Q: What does HSE06 give for C 1s in RbMn(CN)3 [No. 14]?
A: The electron binding energy with the valence band edge E_v taken as zero is 283.55 eV.

Task: estimate the r2SCAN result for Sr2Pt4Zn3Ge [No. 115].
Answer: EFG V_zz (Sr) -0.58 ×10²¹ V/m², quadrupole asymmetry parameter for strontium 0.07, magnitude of the Sr quadrupole coupling constant 4.30 MHz, maximum strontium nuclear quadrupole resonance (NQR) frequency 0.716 MHz, EFG V_zz (Ge) -1.52 ×10²¹ V/m² and quadrupole asymmetry parameter for germanium 0.00

Task: estimate the r2SCAN+rVV10 result for the (11-1) surface of ordered AgGaTe1.5S0.5 [No. 5] (Ag-terminated, with Te beneath, from the bulk band edges).
Answer: surface ionisation energy 5.27 eV

Task: estimate the PET-OMAD-S (machine-learned potential) result for Mg2PbS3 [No. 164] (biaxially strained by +1% in the (0001) plane).
Answer: average lattice thermal conductivity at room temperature 2.152 W/(m K), κ_L (⊥ c, 300 K) 2.320 W/(m K), c-axis phonon thermal conductivity κ_ph at room temperature 1.815 W/(m K) and lattice thermal conductivity (κ_xx + κ_yy + κ_zz)/3 at room temperature with one isotope per element 2.165 W/(m K)

Task: estimate the r2SCAN result for MgRu2Ge [Cmcm].
Answer: bare plasma frequency ω_pl 4.69 eV, v_F,rms 5.07 ×10⁵ m/s, figure of merit ρ_0λ 12.3 ×10⁻¹⁶ Ω m², min. plasma freq. 2.77 eV, maximum Drude plasma frequency 6.09 eV and resistivity scaling figure of merit ρλ for the best axis 7.35 ×10⁻¹⁶ Ω m²

Q: What does r2SCAN and PBEsol+U give for MnCr2Se4 [No. 12]?
A: The low-frequency dielectric constant is 19.4.

Task: estimate the r2SCAN+U+rVV10 result for Cs2NiO2 [I4/mmm].
Answer: constant-volume specific heat capacity at 298 K 0.310 J/g·K

Q: What does PET-OMAD-S (machine-learned potential) give for BaRhIrSn2 [No. 119] (biaxially strained by +1.2% in the (100) plane)?
A: The cell volume per atom is 23.6 Å³/atom.

Q: What does r2SCAN+rVV10 give for CsCe2CuTe4 [No. 63]?
A: The centre of gravity of the occupied Cu 3d states with respect to the top of the valence band is -2.09 eV, the 5s-projected electron count per Te site in the occupied bands is 1.7, the centre of gravity of the occupied Te 5s states with respect to the top of the valence band is -10.82 eV, the 5p-projected electron count per Te site in the occupied bands is 4.7 and the centre of gravity of the occupied Te 5p states with respect to the top of the valence band is -2.35 eV.

Q: What does r2SCAN give for Cs2Tl3AgF12 [No. 166]?
A: The EFG V_zz (Cs) is 2.36 ×10²¹ V/m², the quadrupole asymmetry parameter for cesium is 0.00, the magnitude of the Cs quadrupole coupling constant is 0.196 MHz, the maximum cesium nuclear quadrupole resonance (NQR) frequency is 0.042 MHz, the EFG V_zz (Tl) is -22.8 ×10²¹ V/m² and the quadrupole asymmetry parameter for thallium is 0.67.

Q: What does MACE-MPA-0 (machine-learned potential) give for Ta2NbW8 [No. 12] (at p = 3 GPa)?
A: The cell volume per atom is 16.4 Å³/atom.

Task: estimate the r2SCAN result for Cu5Al3 [No. 65] (cell parameters taken from Ag5Al3).
Answer: density of states N(E) averaged over approximately E_F ± 0.2 eV 0.261 states/eV per atom

Q: What does r2SCAN+rVV10 give for GeIrSe4 [C2/m]?
A: The bare plasma frequency ω_pl is 2.42 eV, the v_F,rms is 2.41 ×10⁵ m/s, the figure of merit ρ_0λ is 22.7 ×10⁻¹⁶ Ω m², the min. plasma freq. is 1.78 eV, the maximum Drude plasma frequency is 3.11 eV and the resistivity scaling figure of merit ρλ for the best axis is 14.2 ×10⁻¹⁶ Ω m².

Task: estimate the r2SCAN+rVV10 result for LiPb2BrCl4 [No. 12].
Answer: average Li Bader charge 0.92 e, average Pb Bader charge 1.31 e, average Br Bader charge -0.62 e and average Cl Bader charge -0.73 e

Task: estimate the r2SCAN+rVV10 shifted to the HSE06 gap result for RbCuZrSe3 [No. 11].
Answer: long-wavelength refractive index 2.69, optical permittivity ε_opt 7.21, optical constant n at 589 nm 3.17, optical anisotropy Δn in the long-wavelength limit 0.409, birefringence at 589 nm 0.717 and direct absorption edge (α = 1 μm⁻¹) 1.64 eV

Q: What does r2SCAN give for HfAuGa2 [No. 123]?
A: The reflectivity at 450 nm is 54 %, the reflectivity at 550 nm is 55 %, the reflectivity at 633 nm is 54 % and the reflectivity at 650 nm is 53 %.

Task: estimate the r2SCAN+D3(BJ) result for C10H7Bi3 [No. 2] (cell parameters taken from C10H7Sb3) (remark: doubtful).
Answer: hole eff. mass (directional harmonic avg.) 0.651 mₑ

Task: estimate the r2SCAN result for ScCo2Si2 [No. 139].
Answer: imaginary part of the interband dielectric function at 3 eV 14 and imaginary part of the interband dielectric function at 5 eV 7.3

Task: estimate the r2SCAN result for La2Ir2Au [No. 71].
Answer: colour parameter L* 73, a* 0.00, yellowness (b*) -2 and CIELAB chroma C* 2

Q: What does r2SCAN+rVV10 give for the (100) surface of SnS [No. 87] (thickness t = 11.1 Å)?
A: The γ_surf is 0.17 J m⁻².

Q: What does PET-OMat-S (machine-learned potential) give for Sn substituting for Al in NiCuZnAl [P4mm] (1 in 8)?
A: The substitutional energy is 1.37 eV.

Q: What does r2SCAN give for IrZn [No. 187]?
A: The colour parameter L* is 81, the a* is -6, the yellowness (b*) is 1 and the CIELAB chroma C* is 6.

Task: estimate the HSE06 result for Rb2Li2CoO4 [No. 2].
Answer: size of the largest magnetic moment inside any cobalt atomic sphere 3.04 Bohr magnetons and size of the largest magnetic moment inside any oxygen atomic sphere 0.47 Bohr magnetons

Task: estimate the HSE06 result for Bi25VO40 [No. 5].
Answer: calculated electronic band gap E_g with SOC included 2.67 eV

Task: estimate the r2SCAN with spin–orbit coupling result for holes in PbSnS3 [Pnma] (remark: The undoped crystal's own electrons and holes change the coefficient by 10 μV/K or more up to 10¹⁸ per cm³ at 900 K, and the second set's often at heavier doping and lower temperature too. Those values hang on the gap, and on giving electrons and holes the same relaxation time. r2SCAN usually makes a gap too narrow. HSE06 gives these bands a gap of 1.56 eV).
Answer: largest ratio of power factor to scattering time at room temperature 7.8 ×10¹⁰ W/(m K² s), largest ratio of power factor to scattering time at 600 K 16 ×10¹⁰ W/(m K² s) and largest ratio of power factor to scattering time at 900 K 22 ×10¹⁰ W/(m K² s)

Q: What does r2SCAN give for Mn4Co2Bi [No. 63]?
A: The magnetic polarization (J = μ_0M) from r2SCAN is 0.00 T.

Task: estimate the r2SCAN+rVV10 with HSE06 band edges result for a full-Heusler Co2FeSi (111)/hexagonal MoTe2 (0001) stack (remark: this method failed a lab check: a barrier's change between two metals on one substrate).
Answer: electron Schottky barrier 0.40 eV and hole Schottky barrier 0.81 eV

Q: What does r2SCAN+rVV10 with HSE06 band edges give for P-3m1 PtSe2(0001) on P63/mmc LaSeF(0001) (remark: this method failed a lab check: a barrier's change between two metals on one substrate)?
A: The electron Schottky barrier is 2.26 eV and the hole Schottky barrier is 0.19 eV.

Task: estimate the WC result for FeNiAs [P-62m] (spins 120° order).
Answer: density of states N(E) averaged over approximately E_F ± 0.2 eV 0.743 states/eV per atom and largest atomic spin magnetic moment 2.407 Bohr magnetons

Q: What does r2SCAN give for Sc3VO7 [No. 20]?
A: The ΔE_f is -3.40 eV atom⁻¹.

Experiment gives ZrW2O8 (P213) a bulk modulus of 72.5 GPa (cubic).
Task: estimate the optB88-vdW result for cubic ZrW2O8 [No. 198].
Answer: compression modulus 94 GPa

In experiments on UMn4Al8 (I4/mmm), the density is 5.6 g/cm³ (ThMn12 type, X-ray density).
Q: What does r2SCAN give for UMn4Al8 [No. 139]?
A: The ρ_calc is 5.52 g/cm3, the formation energy ΔE_cp relative to the most competing phases is -7 meV atom⁻¹, the cohesive energy of the solid is 3.93 eV atom⁻¹ and the density of states at the Fermi level is 0.44 per eV per atom.